Simulation summary

tetragonal HfTi₂Ga₄ (space group I4/mmm, tetragonal) / r²SCAN / average QTAIM atomic volume of Hf: 16.3 Å³ / average QTAIM atomic volume of Ti: 11.4 Å³ / average QTAIM atomic volume of Ga: 18.9 Å³
orthorhombic Pd₅In₂Al (space group Pbam, orthorhombic) / r²SCAN / interband ε_2 at 0.5 eV: 88 / interband ε_2 at 0.75 eV: 91 / interband ε_2 at 1 eV: 47 / interband ε_2 at 1.25 eV: 31 / interband ε_2 at 1.5 eV: 19 / interband ε_2 at 2 eV: 12
Rb2CaMgSb2 (space group P-4m2), on the lattice of Rb2CaMgBi2 / PET-OMat-S+D3(BJ) (machine-learned potential) / K_0: 17 GPa
Nb3Fe8Ir (space group P3m1) / r²SCAN / volume per atom: 13.3 Å3/atom
K₂SiF₆ (110) [Fm3̄m] on a CsS (011) [Immm] substrate / r²SCAN+rVV10 / work of interfacial separation: 0.23 J/m^2 / shortest distance across the interface: 2.83 Å / interface dipole Δ: 0.69 eV
InAl3BSb5 (space group R3m) / r²SCAN+rVV10 / density of states within about 0.2 eV of the Fermi energy: 0.034 states/eV per atom
tetragonal AgIn₃As₂Se₂ (space group P4̄m2, tetragonal) / r²SCAN+rVV10 / modulus of rigidity (G): 18.5 GPa / E-modulus: 50.0 GPa / Poisson ratio (ν): 0.35 / mass per unit volume: 5.66 g/cc / bulk modulus (K): 56.0 GPa / universal anisotropy factor A_U: 0.64
tetragonal TaCoAl₂ (space group P4/mmm, tetragonal) / r²SCAN / density of states at the Fermi energy including spin-orbit interaction: 0.44 per eV per atom / E_coh with spin-orbit coupling: 5.25 eV per atom
triclinic Cd₂SnSiAsSb₃ (space group P1, triclinic) / PBEsol / ΔE_f: 0.02 eV per atom
tetragonal Cu₂BrCl (space group I4̄2d, tetragonal) / r²SCAN / volume per atom: 20.9 Å3/atom
rhombohedral RbNdSe₂ (space group R3̄m, rhombohedral), hole carriers / r²SCAN with spin–orbit coupling / Seebeck coefficient α for a doping density of 1e+18/cm³ at 600 K: 574 μV K⁻¹ / Seebeck coefficient α for a doping density of 1e+19/cm³ at 600 K: 378 μV K⁻¹ / Seebeck coefficient α for a doping density of 1e+20/cm³ at 600 K: 199 μV K⁻¹ / Seebeck coefficient α for a doping density of 1e+21/cm³ at 600 K: 85 μV K⁻¹
monoclinic Y₂Ag₂Zn₃ (space group C2/m, monoclinic) / r²SCAN / shortest Zn–Zn distance: 2.49 Å / nearest-neighbour Ag–Zn distance: 2.72 Å / nearest-neighbour Y–Ag distance: 2.96 Å